Compound, Space group, System, Theory, Remark, Result, experiment
InB3N4, Cm, -, r2SCAN, -, lattice parameter a 9.467 angstrom; b 2.651 angstrom; unit-cell parameter c 5.708 angstrom; theoretical density 4.870 g/cm3; mean nearest-neighbour (NN) spacing 1.566 angstrom; β (conventional cell) 104.6 degrees, -
AmIF, P4/nmm, -, r2SCAN+rVV10, -, Bader volume averaged over Am sites 22.0 Å^3; Bader volume averaged over I sites 41.6 Å^3; Bader volume averaged over F sites 12.7 Å^3, -
CrHfCN, P4/mmm, "Pb substituting for Hf, 1 in 8", HSE06, -, N(E) within ~0.4 eV of EF 0.067 states/eV per atom; total magnetic moment per cell 0.000 μ_B; largest single-site spin moment (m_max) 2.646 μ_B, -
GaCrS3, Pnma, at 300 K, r2SCAN, -, median MFP of heat-carrying phonons 120 nm; κ-weighted median phonon speed 2.5 km/s; median heat-carrier lifetime 45 ps, -
Cmcm CaSO4(100) on C2/m CuNbO3(110), -, -, r2SCAN+rVV10, -, work of separation per unit area 0.894 J m-2; shortest nearest-neighbour distance across the interface 2.20 angstrom; potential step due to the interface dipole -0.349 eV, -
TiRu/β-Ga2O3 (001) Schottky junction, -, -, r2SCAN, -, energy per unit interface area -1.84 J m-2, -
C8H28AgBiBr8N4, P-1, -, r2SCAN+rVV10, -, average volume per atom 12.3 Å3/atom, -
BaAgAuSiTe4, C2, -, HSE06 + SOC, -, lowest principal conductivity over scattering time at 300 K without doping 0.00019 ×10¹⁸ per Ω m s; lowest principal conductivity over scattering time at 600 K without doping 0.037 ×10¹⁸ per Ω m s; lowest principal conductivity over scattering time at 900 K without doping 0.27 ×10¹⁸ per Ω m s, -
PbS, Pnma, -, r2SCAN and r2SCAN+rVV10, -, static relative permittivity 48.7, "PbS (rock salt, Fm-3m): static permittivity 169"
Pb2(BO3)Br, P321, Be substituting for B, r2SCAN with HSE06 band edges, further charges may be stable, acceptor ionization energy (0/-) 0.81 eV; E_CBM - E(0/-) 3.48 eV, -
MgB9N, R-3m, -, r2SCAN, -, Vzz(Mg) -2.49 ×10²¹ V/m²; quadrupole asymmetry parameter for magnesium 0.00; magnitude of the Mg quadrupole coupling constant 12.0 MHz; highest nuclear quadrupole resonance frequency of magnesium 3.59 MHz; Vzz(N) -4.61 ×10²¹ V/m²; quadrupole asymmetry parameter for nitrogen 0.00, -
Sr4As2O, I4mm, -, LDA, doubtful, "relative permittivity εr (electronic contribution, averaged over directions) 8.866; orientationally averaged refractive index in the long-wavelength limit 2.978", -
a-Ta21.4Hf4.5Zr3.9O70.2, -, -, r2SCAN with HSE06's shift, a learned potential made the glass, calculated Tauc gap 4.792 eV; n(633 nm) 2.093, -
Na3CeNp2Te6, C2/m, -, r2SCAN+rVV10 shifted to the HSE06 gap, -, calculated energy difference ΔE (absorption onset minus band gap) 0.53 eV; direct optical absorption onset E_onset at 10 μm⁻¹ 2.19 eV; direct absorption coefficient at 589 nm 3.6 per μm; ideal solar cell efficiency for a 0.5 μm thick absorber with direct absorption only 16.6 %, -
InTeS2, R-3m, "(10-10) facet, 4.4 Å film", PBEsol, -, E_vac − EF 5.22 eV, -
Pd4Ag, Immm, -, r2SCAN, -, Bader volume averaged over Pd sites 15.4 Å^3; Bader volume averaged over Ag sites 15.1 Å^3, -
KSnAs (10-10) with a SrS (100) overlayer, -, -, r2SCAN+rVV10 with HSE06 band edges, -, valence band step from KSnAs to SrS -2.56 eV; conduction band step from KSnAs to SrS 0.00 eV, -
Zn5(CN2)4(OH)F, Imm2, (100) facet, r2SCAN+rVV10, -, surface formation energy 0.59 J m-2, -
Zn(H2PO2)2·H2O, P2_1/c, -, r2SCAN, -, formation energy per atom -1.18 eV per atom, -
CuScTeO6, P4_2nm, -, r2SCAN, -, electron effective mass in the ab plane 9.4 mₑ; c-axis electron effective mass 16 mₑ, -
Sc2O3, C2/m, -, r2SCAN+D3(BJ), -, calculated direct band gap 4.512 eV, "Sc2O3 (cubic, Ia-3): band gap 6.0 eV"
Sr3LaSbTe2Se, R3m, -, r2SCAN+rVV10, -, theoretical density 5.09 g/cm3; decomposition energy (negative if stable) 48 meV/atom; crystal binding energy relative to isolated atoms 4.52 eV per atom, -
SrAg2O2, I4_1/amd, -, r2SCAN, -, bulk modulus B0 72 GPa, -
NaSmS2, R-3m, at 300 K, r2SCAN, -, frequency at 50% cumulative lattice thermal conductivity 67 cm⁻¹; frequency at 90% cumulative lattice thermal conductivity 126 cm⁻¹, -